Calculated properties

| compound | space group | case | theory | remark | result |
|---|---|---|---|---|---|
| TiWZn₄ | P4/mmm | - | HSE06 | - | heat of formation 0.04 eV/atom |
| Sc₃I₇Br | P3m1 | - | r²SCAN+rVV10 | - | μ_Sc 0.23 Bohr magnetons |
| Pt₁₂CuSn₃ | P4/mmm | - | r2SCAN | - | D(EF) with spin-orbit interaction 0.55 per eV per atom |
| Ti2Co2Pd | P4/mbm | (100) surface, 6.7 Å film | r2SCAN | - | near-Fermi-level density of states (DOS, window half-width ≈ 0.2 eV) 0.879 states/eV per atom |
| TaNiAl₂ | P4/mmm | - | PBEsol | - | minimum optical phonon frequency ω_min at the Γ point (imaginary modes negative) 128.3 cm⁻¹; ρab (phonon-limited, 300 K) 14.47 uOhm cm; ρph(300 K) along c 21.88 uOhm cm; electron-phonon interaction constant lambda 0.352; mean free path le of conduction electrons at room temperature 8.571 nm |
| ZrTaP | Pnma | - | r2SCAN | - | R(450 nm) 51 %; R(550 nm) 54 %; R(633 nm) 55 %; R(650 nm) 54 % |
| IrNi₅ | P-62m | at 16 gigapascals | HSE06 | doubtful: the cells may be in different spin or electronic states, so their differences needn't come from the stated change | near-Fermi-level density of states (DOS, window half-width ≈ 0.2 eV) 0.350 states/eV per atom; spin polarization near the Fermi level -37.76 %; largest single-site spin moment (m_max) 0.917 Bohr magnetons |
| wurtzite cadmium oxide | P6₃mc | - | r²SCAN shifted to the HSE06 gap | - | calculated E_onset − Eg 0.00 eV; direct absorption onset at α = 10 μm⁻¹ 1.66 eV; α_dir(589 nm) 13 per μm; ideal PCE at 0.5 μm absorber thickness (direct transitions only) 33.0 % |
| MgSrCaFeO₆ | F-43m | - | PET-OMat-S (machine-learned potential) | without LO-TO splitting | highest-frequency Γ mode without LO–TO splitting 724 cm⁻¹ |
| MoPt₅ | Cmmm | - | r2SCAN | - | spontaneous magnetization 0.091 T; spin polarization at the Fermi level 4 % |
| K3HgF6 | P21/c | - | r2SCAN | - | mean atomic spin moment of mercury including its induced spin density 1 Bohr magnetons |
| SrCaCuGeSi₂ | Fmmm | (001) slab, top layer half a plane of Ca, then Ge | r2SCAN | - | perpendicular relaxation of the outermost calcium atoms away from the slab's central plane -0.32 angstrom |
| In0.6875Ga0.3125As/MgSe on InP(110) | - | - | HSE06 + SOC | - | VBO (In₀.₆₈₇₅Ga₀.₃₁₂₅As − MgSe) 1.929 eV; calculated bandgap of In₀.₆₈₇₅Ga₀.₃₁₂₅As 0.500 eV; calculated bandgap of MgSe 3.533 eV |
| ordered HfS₀.₂₅Se₁.₅Te₀.₂₅ | P3m1 | oxygen on the selenium site (site 6 of 6), sublattice concentration 1/24 | rVV10 | doubtful | near-Fermi-level density of states (DOS, window half-width ≈ 0.4 eV) 0.162 states/eV per atom |
| Ta₃ReRu | P4/mmm | - | r2SCAN | - | density of electronic states at εF 0.57 per eV per atom |
| M-terbium tantalate | - | tantalum-on-terbium antisite defect | HSE06 | 4f levels left out | trap level Et − Ev (2+/+) 3.86 eV; trap depth Ec − Et (2+/+) 1.85 eV; trap level Et − Ev (+/0) 4.95 eV; trap depth Ec − Et (+/0) 0.76 eV; trap level Et − Ev (0/-) 5.24 eV; trap depth Ec − Et (0/-) 0.47 eV |